HSE06 predicts that interstitial Al in Al25Hf12.5O62.5 glass (remark: this method missed its lab check; a learned potential made the glass; only 2 of 6 sites gave a value) has a standard deviation over sites of the vertical level above valence band (charge +2 to +1) of 0.31 eV.
HSE06 gives S incorporated on the Hf site in Hf16.67O66.67Si16.67 glass (remark: this method missed its lab check; a learned potential made the glass; often inside a band) a standard deviation over sites of the vertical level above valence band (charge +1 to +2) of 0.14 eV.
HSE06 predicts that H on O's site in amorphous Al2SiO5 (remark: this method missed its lab check; a learned potential made the glass; HSE06 spreads holes too much in silica) has a standard deviation over sites of the vertical level above valence band (charge 0 to +1) of 0.21 eV.
HSE06 gives Cu(In) in a-In0.1429Ga0.1429Zn0.1429O0.5714 (remark: this method missed its lab check; a learned potential made the glass) a standard deviation over sites of the vertical level above valence band (charge 0 to -1) of 0.37 eV, a standard deviation over sites of the vertical level above valence band (charge -1 to 0) of 0.12 eV and a standard deviation over sites of the vertical level above valence band (charge -2 to -1) of 0.53 eV.
HSE06 predicts that holes trapped by the film itself in O60Y40 glass (remark: this method missed its lab check; a learned potential made the glass) has a standard deviation over sites of the vertical level above valence band (charge +1 to 0) of 0.39 eV.
HSE06 predicts that an interstitial N atom in Hf18.18La18.18O63.64 glass (remark: this method missed its lab check; a learned potential made the glass) has a standard deviation over sites of the vertical level above valence band (charge +1 to 0) of 0.34 eV, a standard deviation over sites of the vertical level above valence band (charge 0 to +1) of 0.23 eV, a standard deviation over sites of the vertical level above valence band (charge 0 to -1) of 0.26 eV, a standard deviation over sites of the vertical level above valence band (charge -1 to 0) of 0.19 eV, a standard deviation over sites of the vertical level above valence band (charge -2 to -1) of 0.39 eV and a standard deviation over sites of the vertical level above valence band (charge -2 to -3) of 0.54 eV.
HSE06 predicts that Ga incorporated on the Si site in Si0.4286N0.5714 glass (remark: this method missed its lab check in oxides; a learned potential made the glass; only 2 of 6 sites gave a value) has a standard deviation over sites of the vertical level above valence band (charge 0 to -1) of 0.43 eV.
HSE06 predicts that Mo incorporated on the La site in La40O60 glass (remark: this method missed its lab check; a learned potential made the glass) has a standard deviation over sites of the vertical level above valence band (charge -1 to 0) of 0.32 eV.
HSE06 gives Mn on Ge's site in amorphous GeO2 (remark: this method missed its lab check; a learned potential made the glass; only 2 of 6 sites gave a value) a standard deviation over sites of the vertical level above valence band (charge -1 to -2) of 0.09 eV.
HSE06 predicts that Ge incorporated on the Al site in Al50N50 glass (remark: this method missed its lab check in oxides; a learned potential made the glass) has a standard deviation over sites of the vertical level above valence band (charge 0 to +1) of 0.52 eV, a standard deviation over sites of the vertical level above valence band (charge 0 to -1) of 0.56 eV and a standard deviation over sites of the vertical level above valence band (charge -1 to 0) of 0.43 eV.
HSE06 gives an interstitial N atom in Al18.18O63.64Zr18.18 glass (remark: this method missed its lab check; a learned potential made the glass; only 2 of 6 sites gave a value) a standard deviation over sites of the vertical level above valence band (charge +1 to 0) of 0.15 eV.
HSE06 gives Si incorporated on the Al site in Al20La20O60 glass (remark: this method missed its lab check; a learned potential made the glass) a standard deviation over sites of the vertical level above valence band (charge -1 to 0) of 0.39 eV.
HSE06 gives an interstitial Zn atom in Al40O60 glass (remark: this method missed its lab check; a learned potential made the glass) a standard deviation over sites of the vertical level above valence band (charge +1 to +2) of 0.39 eV, a standard deviation over sites of the vertical level above valence band (charge +1 to 0) of 0.21 eV and a standard deviation over sites of the vertical level above valence band (charge 0 to +1) of 0.41 eV.
HSE06 predicts that interstitial Cu in amorphous SrTiO3 (remark: this method missed its lab check; a learned potential made the glass; only 3 of 6 sites gave a value; often inside a band) has a standard deviation over sites of the vertical level above valence band (charge +2 to +3) of 0.16 eV.
HSE06 gives Pb incorporated on the Hf site in Hf18.18N18.18O45.45Si18.18 glass (remark: this method missed its lab check in oxides; a learned potential made the glass; only 3 of 6 sites gave a value) a standard deviation over sites of the vertical level above valence band (charge -2 to -1) of 0.36 eV.